First-principles data

TiTa2N4 (Cmcm)
functional: DFT (r2SCAN)
cell volume (Z = 4): 296.0 Å³

orthorhombic LiAg$_3$Pd$_2$H$_4$ (Amm2)
functional: DFT (PBEsol)
cell volume: 213.3 Å³
number of formula units Z: 2

rhombohedral In$_3$AlSb$_4$ (R3m)
functional: PET-OMAD-S (machine-learned potential)
cell volume (hexagonal axes): 795.4 Å³
number of formula units Z: 3

tetragonal Ba$_3$Y$_2$P$_4$ (I4/mmm)
functional: DFT (r2SCAN)
cell volume: 533.9 Å³
number of atoms in the cell: 18

L12 LaPb$_3$ (Pm-3m)
functional: PET-OMat-S (machine-learned potential)
cell volume: 123.7 Å³
number of atoms in the cell: 4
volume per atom: 30.92 Å³

trigonal Mg$_2$Al$_2$Se$_5$ (P-3m1)
functional: DFT-LDA
cell volume (Z = 1): 204.4 Å³

Sc35GeN32 (P3m1)
functional: DFT (r2SCAN)
cell volume: 816.7 Å³
number of formula units Z: 1
volume per atom: 12.01 Å³

hexagonal La$_2$PdNiSn$_2$ (P-6m2)
functional: DFT (r2SCAN)
remark: doubtful: it relaxed to a cell whose proportions differ from the given one's by over 8%
cell volume: 150.6 Å³
number of formula units Z: 1

orthorhombic Sn$_{13}$O$_{24}$(SO$_4$)$_2$ (Cmmm)
functional: hybrid DFT (HSE06)
cell volume: 1160 Å³
number of formula units Z: 2
volume per atom: 12.34 Å³

cubic HfFeIrAl (F-43m)
functional: MACE-MPA-0 (machine-learned potential)
cell volume (Z = 4): 236.5 Å³
volume per atom: 14.78 Å³

triclinic Mg$_7$Ge$_9$O$_{24}$ (P1)
functional: DFT (r2SCAN)
cell volume (Z = 1): 460.4 Å³

CaCo7O12 (Im-3)
functional: DFT (PBEsol)
remark: not the ground state
cell volume (Z = 2): 348.8 Å³